First-principles data

Q: What does LDA+U give for Ni$_{2}$GeO$_{6}$ (space group #12)?
A: The cell volume V is 172.3 Å³, the number of atoms in the cell is 18 and the volume per atom is 9.575 Å³.

Q: What does PBEsol give for ThBi (space group P63/mmc)?
A: The cell volume V is 135.6 Å³, the number of formula units Z is 2 and the volume per atom is 33.90 Å³.

Q: What does MACE-MPA-0 (machine-learned potential) give for RhFe$_{7}$ (space group #225)?
A: The cell volume V (32 atoms) is 395.9 Å³.

Q: What does MACE-MPA-0 (machine-learned potential) give for AuCoPtSn (space group #216)?
A: The cell volume V (Z = 4) is 268.9 Å³.

Task: estimate the HSE06 result for Mg$_{4}$NiRh (space group #65).
Answer: cell volume V 202.6 Å³ and number of formula units Z 2

Q: What does rev-vdW-DF2 give for (CH3Cl)2(Cl2) (space group P-1)?
A: The cell volume V (12 atoms) is 179.9 Å³.

Q: What does r2SCAN give for BeZn$_{2}$CdSeTe$_{3}$ (space group #6)?
A: The cell volume V is 216.6 Å³ and the number of atoms in the cell is 8.

Q: What does r2SCAN give for NiIr$_{3}$Si$_{2}$ (space group #26)?
A: The cell volume V is 155.3 Å³, the number of atoms in the cell is 12 and the volume per atom is 12.94 Å³.